{"formula": "Ni₃Sn₂Sb₂", "sg": "Cm", "xc": "DFT (LDA)", "unit cell volume (Z = 2) [Å³]": 243.1}
{"formula": "Sr6Ca12Mg", "sg": "R-3", "xc": "DFT (r2SCAN)", "unit cell volume (hexagonal axes, 57 atoms) [Å³]": 2682}
{"formula": "WMoN", "sg": "Imma", "xc": "DFT (r2SCAN)", "unit cell volume [Å³]": 145.6, "number of formula units Z": 4}
{"formula": "BaScO₆I", "sg": "P312", "xc": "DFT (r2SCAN)", "unit cell volume [Å³]": 142.2, "number of formula units Z": 1}
{"formula": "CsHg", "sg": "Pm-3m", "xc": "r2SCAN+rVV10+SOC", "unit cell volume (Z = 1) [Å³]": 85.07}
{"formula": "Pb₄SnSe₅", "sg": "I4/mmm", "xc": "GFN1-xTB (tight binding)", "unit cell volume (20 atoms) [Å³]": 504.4}
{"formula": "Ba₂SnPbO₆", "sg": "Fm-3m", "xc": "DFT (LDA)", "unit cell volume [Å³]": 587.2, "number of formula units Z": 4}
{"formula": "SrAuAg", "sg": "C2/m", "xc": "DFT (LDA)", "unit cell volume (12 atoms) [Å³]": 279.2}
{"formula": "Cs2PdSe2", "sg": "Immm", "xc": "DFT (r2SCAN)", "unit cell volume [Å³]": 327.6, "number of atoms in the cell": 10}
{"formula": "SrYB₂O₆", "sg": "R-3", "xc": "BLYP", "unit cell volume (hexagonal axes, 30 atoms) [Å³]": 420.5}
{"formula": "Ga₃BN₂As₂", "sg": "Cm", "xc": "DFT (r2SCAN)", "unit cell volume (16 atoms) [Å³]": 233.5}
{"formula": "zinc-blende GeC", "xc": "DFT (PBEsol)", "unit cell volume (Z = 4) [Å³]": 96.00, "volume per atom [Å³]": 12.00}